Q: What does r²SCAN+rVV10 give for Cd2Zn5Fe2S10 (space group P-4)?
A: The net magnetization is 0.00 μB per atom.

Q: What does r2SCAN give for hexagonal SrSnSi3O9 (space group P-6c2, no. 188)?
A: The 5s-projected electron count per Sn site in the occupied bands is 0.6, the occupied Sn 5s band centre relative to the VBM is -6.95 eV, the 5p-projected electron count per Sn site in the occupied bands is 0.9, the occupied Sn 5p band centre relative to the VBM is -4.28 eV, the 3p-projected electron count per Si site in the occupied bands is 0.9 and the occupied Si 3p band centre relative to the VBM is -4.29 eV.

Task: estimate the HSE06 with spin–orbit coupling result for ZnWN2 (space group P63mc).
Answer: Seebeck coefficient at zero doping and T = 300 K -108 μV K⁻¹, Seebeck coefficient at zero doping and T = 600 K -99 μV K⁻¹ and Seebeck coefficient at zero doping and T = 900 K -94 μV K⁻¹

Task: estimate the PBEsol result for Sc3AlN4 (space group I4/mmm) (+1% biaxial strain in the (001) plane, other dimensions held).
Answer: calculated band gap Eg 0.30 eV

Task: estimate the PBEsol result for V substituting for Zr in Zr6InAl (space group Pm-3) (1 in 24).
Answer: DOS near EF (about ±0.4 eV) 1.124 states/eV per atom, DOS spin polarization near EF 1.55 %, net spin magnetic moment per cell 1.428 μB and maximum local spin moment 0.861 μB

Task: estimate the HSE06 result for Ni6SnPb (space group Cmmm).
Answer: longitudinal wave speed cL in a polycrystal 4.741 km s⁻¹, polycrystalline shear wave velocity 2.260 km s⁻¹ and Debye temperature from elastic wave velocities 322.9 K

Task: estimate the r2SCAN result for Nb7Zn6 (space group R-3m).
Answer: absorptive part of the interband relative permittivity at 3 eV 18 and absorptive part of the interband relative permittivity at 5 eV 8.0

Q: What does r²SCAN+rVV10 give for orthorhombic Y2CuTe (space group Cmcm, no. 63)?
A: The stiffness matrix element C11 is 104 GPa, the stiffness matrix element C12 is 43.1 GPa, the stiffness matrix element C13 is 61.0 GPa, the stiffness matrix element C22 is 107 GPa, the stiffness matrix element C23 is 46.7 GPa and the stiffness matrix element C33 is 106 GPa.